When Yb2IrIn8 (P4/mmm) is calculated with DFT (r2SCAN), the elastic tensor component C$_{11}$ is 120 GPa, the elastic tensor component C$_{12}$ is 32.6 GPa, the elastic tensor component C$_{13}$ is 44.4 GPa, the elastic tensor component C$_{33}$ is 102 GPa, the elastic tensor component C$_{44}$ is 40.5 GPa and the elastic tensor component C$_{66}$ is 32.4 GPa.

We ran DFT (r2SCAN) on Hf$_{2}$Ti$_{2}$Al$_{3}$ (P6/mmm, hexagonal) and found that its elastic tensor component C$_{11}$ is 256 GPa, its elastic tensor component C$_{12}$ is 51.4 GPa, its elastic tensor component C$_{13}$ is 66.1 GPa, its elastic tensor component C$_{33}$ is 233 GPa and its elastic tensor component C$_{44}$ is 99.7 GPa.

When ZrTeO5 (C2/c) is calculated with DFT (r2SCAN), the elastic tensor component C$_{11}$ is 518 GPa, the elastic tensor component C$_{12}$ is 47.8 GPa, the elastic tensor component C$_{13}$ is 137 GPa, the elastic tensor component C$_{22}$ is 402 GPa, the elastic tensor component C$_{23}$ is 128 GPa and the elastic tensor component C$_{33}$ is 315 GPa.

When MnIr3 (Pm-3m) is calculated with DFT (r2SCAN), the elastic tensor component C$_{11}$ is 439 GPa, the elastic tensor component C$_{12}$ is 211 GPa and the elastic tensor component C$_{44}$ is 207 GPa.

We ran r2SCAN+rVV10 and r2SCAN on SiAs4Se8 (F-43m) and found that its elastic tensor component C$_{11}$ is 47.4 GPa, its elastic tensor component C$_{12}$ is 37.8 GPa and its elastic tensor component C$_{44}$ is 10.9 GPa.

We ran r2SCAN+rVV10 on Ba$_{6}$PdPt$_{2}$ (P$\bar{3}$1m, trigonal) and found that its elastic tensor component C$_{11}$ is 35.1 GPa, its elastic tensor component C$_{12}$ is 11.3 GPa, its elastic tensor component C$_{13}$ is 7.6 GPa, its elastic tensor component C$_{33}$ is 19.4 GPa, its elastic tensor component C$_{44}$ is 2.9 GPa and its elastic tensor component C$_{15}$ is 2.6 GPa.

We ran r2SCAN+rVV10 on HgCdAsBr (Pmma, orthorhombic) and found that its elastic tensor component C$_{44}$ is 6.2 GPa, its elastic tensor component C$_{55}$ is 8.5 GPa and its elastic tensor component C$_{66}$ is 11.1 GPa.

We ran r2SCAN+U on post-spinel trimanganese tetroxide and found that its elastic tensor component C$_{44}$ is 89.5 GPa, its elastic tensor component C$_{55}$ is 28.8 GPa and its elastic tensor component C$_{66}$ is 61.0 GPa.

We ran r2SCAN+rVV10 on C$_{8}$H$_{9}$CuF$_{8}$N$_{4}$Sb (P4/nmm, tetragonal) and found that its elastic tensor component C$_{11}$ is 67.3 GPa, its elastic tensor component C$_{12}$ is 56.9 GPa, its elastic tensor component C$_{13}$ is 20.1 GPa, its elastic tensor component C$_{33}$ is 42.5 GPa, its elastic tensor component C$_{44}$ is 3.5 GPa and its elastic tensor component C$_{66}$ is 34.5 GPa.

When CoSbTe (P2/m) is calculated with DFT (r2SCAN), the elastic tensor component C$_{44}$ is 52.3 GPa, the elastic tensor component C$_{55}$ is 90.0 GPa, the elastic tensor component C$_{66}$ is 71.4 GPa, the elastic tensor component C$_{15}$ is 2.7 GPa, the elastic tensor component C$_{25}$ is 1.1 GPa and the elastic tensor component C$_{35}$ is -2.2 GPa.

We ran DFT (r2SCAN) on Y$_{3}$Ag$_{4}$Zn$_{2}$ (Amm2, orthorhombic) and found that its elastic tensor component C$_{44}$ is 25.0 GPa, its elastic tensor component C$_{55}$ is 33.3 GPa and its elastic tensor component C$_{66}$ is 30.7 GPa.

When Ag$_{2}$Te$_{2}$S (C2/m, monoclinic) is calculated with r2SCAN+rVV10, the elastic tensor component C$_{44}$ is 7.0 GPa, the elastic tensor component C$_{55}$ is 17.7 GPa, the elastic tensor component C$_{66}$ is 4.3 GPa, the elastic tensor component C$_{15}$ is 3.3 GPa, the elastic tensor component C$_{25}$ is -4.8 GPa and the elastic tensor component C$_{35}$ is 8.9 GPa.

When Fe$_{14}$ZnAl (P4/mmm, tetragonal) is calculated with DFT (r2SCAN), the elastic tensor component C$_{11}$ is 190 GPa, the elastic tensor component C$_{12}$ is 168 GPa, the elastic tensor component C$_{13}$ is 133 GPa, the elastic tensor component C$_{33}$ is 220 GPa, the elastic tensor component C$_{44}$ is 104 GPa and the elastic tensor component C$_{66}$ is 111 GPa.

When Zr$_{6}$CoAs$_{2}$ (P$\bar{6}$2m, hexagonal) is calculated with DFT (r2SCAN), the elastic tensor component C$_{11}$ is 221 GPa, the elastic tensor component C$_{12}$ is 83.1 GPa, the elastic tensor component C$_{13}$ is 93.2 GPa, the elastic tensor component C$_{33}$ is 197 GPa and the elastic tensor component C$_{44}$ is 83.7 GPa.

When SrPd$_{2}$Pt$_{3}$ (P6/mmm, hexagonal) is calculated with DFT (r2SCAN), the elastic tensor component C$_{11}$ is 242 GPa, the elastic tensor component C$_{12}$ is 106 GPa, the elastic tensor component C$_{13}$ is 108 GPa, the elastic tensor component C$_{33}$ is 299 GPa and the elastic tensor component C$_{44}$ is 66.6 GPa.

When gibbsite alumina trihydrate is calculated with r2SCAN+rVV10, the elastic tensor component C$_{44}$ is 9.7 GPa, the elastic tensor component C$_{55}$ is 10.4 GPa, the elastic tensor component C$_{66}$ is 60.2 GPa, the elastic tensor component C$_{15}$ is -5.1 GPa, the elastic tensor component C$_{25}$ is -2.6 GPa and the elastic tensor component C$_{35}$ is 15.0 GPa.